Simulation summary

Within r2SCAN+rVV10 with HSE06 band edges, aluminum substituting for zirconium (AlZr) in rhombohedral zirconium(IV) sulfide (R-3m) (defect formation energy minimized over growth conditions) (remark: further charges may be stable) is found to have a formation energy for E_F in the middle of the band gap of 1.15 eV. Within DFT (r2SCAN), tetragonal hafnium titanium niobium oxide (Hf2TiNbO) (P4/mmm) is found to have an average Bader charge of Hf of 0.83 e, an average Bader charge of Ti of 0.88 e, an average Bader charge of Nb of -0.99 e and an average Bader charge of O of -1.55 e. magnesium (0001) grown on antimony (0001) was studied in r2SCAN+rVV10, where its interfacial work of separation equals 0.632 J m-2, its shortest interfacial contact distance equals 2.85 angstrom and its Φ(film) − Φ(substrate) equals -0.398 eV. Within DFT (r2SCAN), orthorhombic Zr-Nb-Ru compound ZrNb2Ru3 (Cmmm) is found to have a magnetic moment on the zirconium atom of -0.04 μB and a magnetic moment on the niobium atom of 0.05 μB.